Calculated properties

Zr₂Si (space group I4/mcm) by GGA-PBE -> unit cell volume 233.0 Å³, number of atoms in the cell 12
BaEu₂Zr₂S₇ (space group I4/mmm) by PBE+U -> unit cell volume 621.1 Å³, number of atoms in the cell 24
AlGaP2 (space group P-4m2) by GFN1-xTB (tight binding) -> unit cell volume 87.65 Å³, number of formula units Z 1, volume per atom 21.91 Å³
FePd₈Pt₂ (space group C2/m) by r²SCAN -> unit cell volume (Z = 2) 325.4 Å³
Sr2GaGeN (space group P21/m) by r²SCAN+rVV10 -> unit cell volume 230.4 Å³, number of atoms in the cell 10
A15 Ti₃Sb by PET-OMAD-S (machine-learned potential) -> unit cell volume 136.7 Å³, number of atoms in the cell 8
Mg9Ag11In4 (space group Cmmm) by r²SCAN -> unit cell volume 914.9 Å³, number of formula units Z 2
AlSb (space group F4̄3m) by GGA-PBE -> unit cell volume 241.1 Å³, number of formula units Z 4
Zr3PtNiMnAl3 (space group P-6) by HISS -> unit cell volume (9 atoms) 146.9 Å³, volume per atom 16.32 Å³
LiZnAl₆ (space group Fm3̄m) by GGA-PBEsol -> unit cell volume 509.8 Å³, number of formula units Z 4, volume per atom 15.93 Å³
CaAg4Au (space group R3m) by GGA-PBEsol -> unit cell volume (hexagonal axes, Z = 3) 345.7 Å³
CuZr (space group Pm-3m) by MEAM (force field) -> unit cell volume (Z = 1) 34.60 Å³